DFT results

silver neptunium iodide (Ag3NpI8) in R-3m; r2SCAN+rVV10; average net Bader charge per Ag atom 0.41 e; average net Bader charge per Np atom 1.90 e; average net Bader charge per I atom -0.39 e
AlB6N7 in R3; TASK (remark: doubtful); directionally averaged hole effective mass (harmonic mean) 3.024 m_e
Ba(OH)Br in Pnma; DFT-r2SCAN; u_rms(H) along a at 298 K 0.212 angstrom; b-axis RMS displacement of H at 298 K 0.321 angstrom; rms displacement of H along c at 298 K 0.206 angstrom; u_rms(Br) along a at 298 K 0.141 angstrom; b-axis RMS displacement of Br at 298 K 0.154 angstrom; rms displacement of Br along c at 298 K 0.155 angstrom
Ga5PAs2Sb2 in Imm2; DFT-r2SCAN; E_form -0.33 eV per atom
strontium calcium hydride (SrCa2H6) in Immm; DFT-HSE06; calculated Eg^dir 2.15 eV; calculated electronic band gap Eg with SOC included 1.32 eV
Y4CuS2 in Cmcm; DFT-r2SCAN; modulus of the sulfur nuclear quadrupole coupling e²Qq/h 0.396 MHz; frequency of the uppermost S NQR line 0.209 MHz
RbSeH·H2O in Cmc21; r2SCAN+rVV10; effective electron mass in the a direction 0.36 m_e; electron effective mass along b 0.39 m_e; effective electron mass in the c direction 0.41 m_e
europium iron hydride (Eu2FeH6) in Fm-3m, (001) in-plane biaxial strain of +1%; PBEsol+U; lowest zone-center optical phonon frequency (negative if imaginary) 103.7 cm-1